Calculated properties

DFT-r2SCAN predicts that tetragonal WNiPt2 (I4/mmm) has an E_hull of 33 meV atom⁻¹, a cohesive energy per atom of 6.24 eV/atom, a DOS at the Fermi level of 0.63 per eV per atom, a Sommerfeld constant without mass enhancement of 5.92 mJ/(mol K²), a volumetric mass density of 18.69 g/cm^3 and a SOC-corrected formation energy of -0.231 eV/atom.